Simulation summary

Crystal & Symmetry & Method & Energy above hull [meV/atom] & Cohesive energy [eV/atom] & States at Fermi level [per eV per atom] & Unenhanced Sommerfeld coefficient [mJ/(mol K²)] & Density [g/cm³] & Formation energy with spin-orbit coupling [eV/atom] \\
\hline
Hf6CoBi2 & No. 189 & r2SCAN meta-GGA & 0.0 & 5.54 & 0.55 & 11.79 & 13.45 & -0.255 \\